Ba2Ti2SiO8 in Pc (gap: HSE06) was studied in the Bethe-Salpeter equation (on r²SCAN's bands), where its Bethe-Salpeter binding energy Eb of the first singlet exciton equals 1.770 eV, its energy offset ΔE of the lowest optically bright exciton from the lowest singlet state equals 332 meV, its energy of the first non-dark singlet exciton relative to the lowest singlet equals 0.000 meV, its total oscillator strength f_tot of the first bright exciton equals 0.40 per nm³, its first bright exciton's oscillator strength in its most strongly absorbed polarisation equals 1.2 per nm³ and its exciton singlet–triplet splitting equals 110.3 meV. PbPd(CO3)2 in P-1 was studied in the Bethe-Salpeter equation (on r²SCAN's bands), where its Bethe-Salpeter binding energy Eb of the first singlet exciton equals 2.067 eV, its energy offset ΔE of the lowest optically bright exciton from the lowest singlet state equals 1248 meV, its total oscillator strength f_tot of the first bright exciton equals 0.55 per nm³ and its exciton singlet–triplet splitting equals 725.4 meV. Within the Bethe-Salpeter equation (on r²SCAN's bands), MgAl2O4 spinel in Fd-3m (gap: G0W0) is found to have a Bethe-Salpeter binding energy Eb of the first singlet exciton of 0.596 eV, an energy offset ΔE of the lowest optically bright exciton from the lowest singlet state of 0.000 meV, an energy of the first non-dark singlet exciton relative to the lowest singlet of 0.000 meV, a total oscillator strength f_tot of the first bright exciton of 7.10 per nm³ and a first bright exciton's oscillator strength in its most strongly absorbed polarisation of 7.1 per nm³. Within the Bethe-Salpeter equation (on r²SCAN's bands), brannerite-type MgV2O6 in C2/m is found to have a Bethe-Salpeter binding energy Eb of the first singlet exciton of 0.943 eV, a total oscillator strength f_tot of the first bright exciton of 0.29 per nm³, a first bright exciton's oscillator strength in its most strongly absorbed polarisation of 0.9 per nm³ and an exciton singlet–triplet splitting of 400.8 meV.